Computed values

Crystal  Symmetry  Case  Functional  Remark  Result
Hf4CuN2  Cmcm, orthorhombic  -  DFT-r2SCAN  -  real dielectric function ε1(633 nm) 3.5; imaginary part of the dielectric function at 633 nm 16
Sc3NiAl3Sn2  P-62m, hexagonal  -  DFT-r2SCAN  -  Vzz(Sn) -11.3 ×10²¹ V/m²; (Vxx − Vyy)/Vzz at the Sn site 0.00
Pd8Si2Bi  C2/m, monoclinic  -  DFT-r2SCAN  -  plasma frequency ωp 4.74 eV; Fermi velocity vF (rms) 5.94 ×10⁵ m/s; product of resistivity and mean free path 13.7 ×10⁻¹⁶ Ω m²; min. plasma freq. 4.05 eV; max. plasma freq. 5.13 eV; resistivity scaling figure of merit ρλ for the best axis 11.9 ×10⁻¹⁶ Ω m²
MgCr2Ir3  P4/mmm, tetragonal  -  DFT-r2SCAN  -  worst-axis resistivity scaling figure of merit ρ0 × λ 29.8 ×10⁻¹⁶ Ω m²
amorphous Si0.58Y0.28B0.14OxNy (N/(N+O) = 0.48)  -  -  r2SCAN+rVV10  a learned potential made the glass  cv (harmonic, 100 K) 0.199 J g⁻¹ K⁻¹; cv (harmonic, 150 K) 0.320 J g⁻¹ K⁻¹; cv (harmonic, 200 K) 0.423 J g⁻¹ K⁻¹; cv (harmonic, 250 K) 0.510 J g⁻¹ K⁻¹; cv (harmonic, 300 K) 0.581 J g⁻¹ K⁻¹; cv (harmonic, 400 K) 0.686 J g⁻¹ K⁻¹
Ge3O4  P42/mbc  -  DFT-r2SCAN  -  rms displacement of Ge along c at 298 K 0.080 angstrom; rms displacement of Ge perpendicular to c at 298 K 0.085 angstrom; rms displacement of O along c at 298 K 0.073 angstrom; rms displacement of O perpendicular to c at 298 K 0.095 angstrom
BaIr2Si9  C2/c  -  DFT-r2SCAN  -  B0 131 GPa
sodium fluoroberyllate  P2_1/c, monoclinic  for T = 300 K  DFT-r2SCAN  -  frequency at which the normalised accumulated lattice thermal conductivity reaches 50% 47 1/cm; frequency at which the normalised accumulated lattice thermal conductivity reaches 90% 166 1/cm
Cs2IF  P4/nmm, tetragonal  -  r2SCAN+rVV10  -  average Bader charge of Cs 0.85 e; average Bader charge of I -0.81 e; average Bader charge of F -0.88 e
tin diselenide/palladium disulfide bilayer  -  -  r2SCAN+rVV10  -  binding energy per unit area 14.4 meV/Å^2; interlayer distance 3.29 angstrom; interface dipole (ID) 0.0397 eV
lanthanum cobalt oxide  Imma, orthorhombic  -  DFT-PBEsol  -  lowest zone-centre optic mode frequency (negative when imaginary) 66.77 1/cm
germanium(IV) sulfide  I-42d, tetragonal  -  DFT-r2SCAN  -  magnetic moment 0.0 μB/atom
Nb4Mn4Ni4Tl3Ga  P-43m, cubic  same cell size and shape as Nb4Mn4Ni4Al3Ga  DFT-HSE06  -  calculated bandgap 0.0 eV
BeCrN2  R3m, rhombohedral  -  DFT-r2SCAN  -  energy relative to competing phases 168 meV/atom
RbNa2AgO2  Pnnm, orthorhombic  -  DFT-r2SCAN  -  E above hull 12 meV/atom; energy of cohesion 3.01 eV atom⁻¹; volumetric mass density 3.98 g/cm^3
cubic germanium telluride (100) on an orthorhombic silver sulfate (001) substrate  -  -  r2SCAN+rVV10 with HSE06 band edges  -  valence band step from the substrate to the film 2.13 eV; conduction band step from the substrate to the film -0.75 eV
CaSiTeO6  P312, trigonal  -  DFT-r2SCAN  without LO-TO splitting  highest optical phonon frequency at Γ 755 1/cm
(103)-oriented chalcopyrite CuBS2 surface  -  top layer half a plane of S, then Cu, from the bulk band edges  DFT-HSE06  -  valence band maximum below the vacuum level 6.5 eV
Hf4Pt2In5  P2/m, monoclinic  (001)-plane biaxial strain: -2.25%, cell clamped out of plane  PET-OMAD-S (machine-learned potential)  -  strain energy per atom 11.32 meV/atom; average in-plane stress (tensile positive) -4.471 GPa
YRuAl  P-6m2, hexagonal  -  DFT-r2SCAN  -  volumetric mass density 6.089 g/cm^3; ⟨dNN⟩ 2.701 angstrom; a-axis lattice constant 4.338 angstrom; lattice constant c 3.630 angstrom; average of the 3 shortest interatomic distances from the Al site 2.505 angstrom
(100)-oriented U2SbN2 surface  I4/mmm, tetragonal  t_film = 3.8 Å  DFT-r2SCAN  -  mean density of states in a window of roughly ±0.2 eV centred on EF 0.480 states/eV per atom; spin polarization near EF 69.49 %; largest local spin magnetic moment μ_spin 1.622 μB
La3Ag2Au4  C2/m, monoclinic  -  DFT-r2SCAN  -  hyperbolic bandwidth 0.00 eV; average interband ε₂ between 800 and 2500 nm 37
LiTa2H6  C2/m, monoclinic  -  DFT-r2SCAN  -  average interband ε₂ between 800 and 2500 nm 7.5
Ag2ZnSiS4  I-4  -  DFT-PBEsol  -  lowest zone-centre optic mode frequency (negative when imaginary) 32.30 1/cm; orientationally averaged electronic relative permittivity εr,∞ 6.936; n_avg (long-wavelength limit, mean over directions) 2.634; ne − no -0.070